compound; symmetry; theory; result
Sc4Zr3Pt8; Pm-3m; r²SCAN; "unit cell volume 283.1 Å³; number of formula units Z 1; volume per atom 18.87 Å³"
InGa3Al4N8; Cm; PET-OMAD-S (machine-learned potential); "volume of the conventional unit cell 364.8 Å³; number of atoms in the cell 32"
MgPdAu4; C2/m; r²SCAN; "unit cell volume 202.6 Å³; number of atoms in the cell 12"
C6H8BaO10S2; P-1; r²SCAN+rVV10; volume of the unit cell (Z = 2) 569.7 Å³
Eu2Be2AsP; P-6m2; r²SCAN; "unit cell volume 111.8 Å³; number of atoms in the cell 6"
Y2SiSe; R-3m; TM; unit-cell volume (hexagonal axes, Z = 3) 290.3 Å³
K2Na2PbO4; C2/m; HSE06; unit cell volume (Z = 2) 304.3 Å³
hafnium(IV) selenide (HfSe2); Pa-3; HSE06+D3(BJ); "unit-cell volume 271.9 Å³; number of atoms in the cell 12"
carbon dioxide (CO2); I-42d; RPBE; "unit-cell volume 96.29 Å³; number of formula units Z 4"
Ta5Mo; Cmmm; PET-OMAD-S (machine-learned potential); volume of the unit cell (12 atoms) 206.6 Å³
CsNbCl6; R-3m; r²SCAN+D3(BJ); "volume of the unit cell (hexagonal axes, 24 atoms) 751.6 Å³; volume per atom 31.32 Å³"
VCrB2; Amm2; r²SCAN; unit cell volume (Z = 2) 68.64 Å³
cubic caesium lead bromide; Pm-3m; LAK; "unit cell volume 215.4 Å³; number of formula units Z 1; volume per atom 43.09 Å³"
Ti5NbRh2; P-4m2; r²SCAN+SOC; "cell volume V 127.0 Å³; number of atoms in the cell 8; volume per atom 15.88 Å³"
MgAl2O4; Pmn21; r²SCAN; "unit-cell volume 169.7 Å³; number of formula units Z 2; volume per atom 12.12 Å³"
beryllium telluride (BeTe); P42/mnm; BEEF-vdW; "volume of the unit cell (Z = 4) 193.2 Å³; volume per atom 24.15 Å³"
Zr2Nb3C2N3; Cm; GGA-PBEsol; "cell volume V 226.1 Å³; number of atoms in the cell 20; volume per atom 11.31 Å³"
ZrCuSn; P-6m2; rev-vdW-DF2; volume of the conventional unit cell (6 atoms) 112.7 Å³
AuAg2Sn3; Fmm2; MS2; "unit cell volume (Z = 4) 505.0 Å³; volume per atom 21.04 Å³"
CsLiZrBr4Cl2; C2; r²SCAN; "unit cell volume (18 atoms) 649.3 Å³; volume per atom 36.07 Å³"
Pd2Ni; I4/mmm; MACE-MPA-0 (machine-learned potential); "cell volume (6 atoms) 84.04 Å³; volume per atom 14.01 Å³"
NaBaCoH6; F-43m; r²SCAN-L; "cell volume 427.9 Å³; number of atoms in the cell 36"
Mn12Al14Pb3; P4/mmm; r²SCAN; "cell volume V 468.6 Å³; number of atoms in the cell 29"
Ti2V10Cr3Mo; Pmmm; GGA-PBEsol; "unit-cell volume 208.9 Å³; number of formula units Z 1"